DFT results

Q: What does HSE06 + spin-orbit coupling give for the junction between Ga0.625Al0.375As and Hg0.25Zn0.625Mg0.125S0.5Se0.5 grown on GaAs(110)?
A: The hole barrier from the first layer into the second is 0.877 eV, the calculated first layer's gap is 1.811 eV and the calculated second layer's gap is 1.923 eV.

Q: What does HSE06 + spin-orbit coupling give for the junction between ZnO and Mg0.375Cd0.125Zn0.5O grown on ZnO(10−10) (remark: this method failed a lab check: barrier for holes)?
A: The hole barrier from the first layer into the second is 0.363 eV.

Task: estimate the HSE06 + spin-orbit coupling result for the junction between In0.3125Ga0.6875As0.25P0.75 and Ga0.6875In0.3125P grown on GaAs0.25P0.75(110).
Answer: hole barrier from the first layer into the second 0.228 eV, calculated first layer's gap 1.612 eV and calculated second layer's gap 1.898 eV

Q: What does a dielectric-dependent hybrid + spin-orbit coupling give for β-Ga2O3/β-Al0.25In0.5Ga1.25O3 on β-Ga2O3(010) (remark: this method failed a lab check: barrier for holes)?
A: The hole barrier from the first layer into the second is -0.153 eV.

Task: estimate the a dielectric-dependent hybrid + spin-orbit coupling result for the junction between YScO3 and NaNbO3 grown on NaNbO3(001).
Answer: hole barrier from the first layer into the second 0.152 eV, calculated first layer's gap 6.875 eV and calculated second layer's gap 3.531 eV

Task: estimate the HSE06 + spin-orbit coupling result for the junction between Cd0.0625Mg0.9375Se0.6875Te0.3125 and InAs grown on InAs(110).
Answer: hole barrier from the first layer into the second -1.18 eV, calculated first layer's gap 2.75 eV and calculated second layer's gap 0.300 eV

Task: estimate the HSE06 + spin-orbit coupling result for the junction between ZnTe and AlSb0.75As0.25 grown on GaSb(110).
Answer: hole barrier from the first layer into the second -0.317 eV, calculated first layer's gap 1.953 eV and calculated second layer's gap 1.462 eV

Q: What does a dielectric-dependent hybrid + spin-orbit coupling give for BiLuO3/Ba0.5Pb0.5HfO3 on BiLuO3(001)?
A: The hole barrier from the first layer into the second is 0.487 eV, the calculated first layer's gap is 3.557 eV and the calculated second layer's gap is 4.529 eV.

Q: What does HSE06 + spin-orbit coupling give for the junction between AlSb0.1875P0.8125 and GaAs grown on GaAs(001)?
A: The hole barrier from the first layer into the second is -0.448 eV, the calculated first layer's gap is 1.522 eV and the calculated second layer's gap is 1.304 eV.

Q: What does HSE06 + spin-orbit coupling give for the junction between Mg0.125Cd0.1875Zn0.6875O and Mg0.25Cd0.0625Zn0.6875O grown on Cd0.1875Zn0.8125O(0001) (remark: this method failed a lab check: barrier for holes)?
A: The hole barrier from the first layer into the second is 0.174 eV.

In experiments on the interface of AlN with GaN (wurtzite), the valence band offset is 0.7 eV (in size).
Task: estimate the HSE06 + spin-orbit coupling result for GaN/AlN on Al0.625Ga0.375N(0001) (remark: this method failed a lab check: barrier for holes).
Answer: hole barrier from the first layer into the second 0.732 eV